Simulation summary

Hf$_{5}$K$_{4}$O$_{12}$ [P-3m1] by HSE => 300 K lattice thermal conductivity (LTC) along a from the Peierls–Boltzmann equation using HSE06 5.04 W/(m K), lattice contribution to the thermal conductivity along b at 300 K (Boltzmann transport, HSE06 hybrid functional) 5.04 W/(m K), κ$_{L}$ along c at 300 K (HSE06, phonon BTE) 3.82 W/(m K), phonon mean free path at 50% cumulative lattice thermal conductivity at 300 K (BTE, HSE06) 29.3 nm, mean lattice contribution to the thermal conductivity at 300 K with all elements monoisotopic (Boltzmann equation, HSE06) 4.65 W/(m K), relative contribution of four-phonon processes to the scattering of heat-carrying modes at 300 K, from the Boltzmann transport equation with HSE06 8.4 %
LiEuP4O12 [C2/c] by HSE => computed band gap 3.7 eV
Al$_{3}$As$_{5}$Ga$_{3}$P [P1], point defect Vac$_\text{Ga}$ (q = 0) (site 2 of 3), 24 atoms/cell by SCAN+rVV10 (remark: doubtful: the moment doesn't fit the electron count, so bands are partly filled on this k-mesh) => computed largest gap near E$_{F}$ 1.001 eV, computed E$_{LUMO}$ − E$_{HOMO}$ 0.000 eV
Hg$_{3}$MgS$_{2}$Te$_{2}$ [Pm] by GGA-PBEsol => lowest q = 0 optical phonon frequency ν$_{opt}$ (minus sign if imaginary) 15.05 cm⁻¹